DFT results

| formula | space group | functional | energy gap E$_g$ from the HSE06 hybrid functional with spin–orbit interaction [eV] | HSE06 spin-splitting energy ΔE at the VBM [meV] | HSE06 spin-splitting energy ΔE at the CBM [meV] | CBM k-linear spin-splitting strength (HSE06+SOC) [eV Å] | Rashba character of the spin texture around the conduction band minimum in HSE06 [%] | valley splitting at the valence band maximum (HSE06) [meV] |
|---|---|---|---|---|---|---|---|---|
| Sn$_9$W$_4$Se$_4$S$_{19}$ | P3, No. 143 | HSE06 with spin-orbit coupling | 0.53 | 495 | 0.000 | 0.04 | 0.00 | 495 |